tetragonal Pr₂Rh₂Cd (P4/mbm) by r2SCAN+rVV10 (remark: 4f moments left out) => magnetic moment 0.00 μB/formula unit
Ba2Ca2Rh3H12 (Fmmm) by PBEsol => magnetic moment 0.00 μB/formula unit
cubic TaCo₂Al (Fm3̄m) by SCAN => magnetic moment 2.0 μB/formula unit
trigonal NaCuMnCl₆ (P312) by r2SCAN+U => magnetic moment 3.00 μB/formula unit
orthorhombic C₆H₇NBrCl (Pca2₁) by r2SCAN+rVV10 => magnetic moment 0.00 μB/formula unit
MnFeNi6 (P4/mmm) by PW91 => magnetic moment 9.87 μB/formula unit
tetragonal Ti₃ZnIn₂ (P4/mmm) by r2SCAN => magnetic moment 1.5 μB/formula unit
tetragonal LaFeCoP₂ (I4̄m2) by PBEsol => magnetic moment 0.00 μB/formula unit